With HISS, we obtain for PdNiSi2 in P4/mmm (on the lattice of PdNiGa2) a calculated VBM–CBM gap of 0.00 eV.
With HSE, we obtain for Cs3Pr2YSe6 in C2/m (remark: 4f levels left out) a calculated VBM–CBM gap of 2.59 eV.
With HSE, we obtain for RhTeBr in R3m a calculated VBM–CBM gap of 1.29 eV.
Calculations on AlGeSbO6 in P42nm, #102 with DD-r2SCANH with spin-orbit coupling yield a calculated VBM–CBM gap of 5.38 eV.
With DD-r2SCANH, we obtain for Sb4O7 in P-1, #2 a calculated VBM–CBM gap of 4.39 eV.
Calculations on CsMgAs in P4/nmm, #129 with HSE yield a calculated VBM–CBM gap of 1.89 eV.
Calculations on HfTi2N4 in Cmcm, #63 with HSE yield a calculated VBM–CBM gap of 0.00 eV.
Calculations on SrO in P63/mmc, #194 with HSE yield a calculated VBM–CBM gap of 4.72 eV. In experiments on SrO (NaCl type, Fm-3m), the band gap is 6.0 eV (approximate).